Calculations on P21/c Ca3WO6(010) on Pnnm OsSb2(110) with r2SCAN+rVV10 yield a separation work of 0.85 J m-2, a shortest distance across the interface of 2.02 Å and an interface dipole Δ of -0.46 eV.
Calculations on Ge substituting for Ga (site 1 of 3) in In3Ga3Al2Sb8 (Cm) (1 in 9) with SCAN+rVV10 (remark: doubtful: it includes the strain energy of another functional's geometry) yield a substitution energy E_sub of 0.8 eV.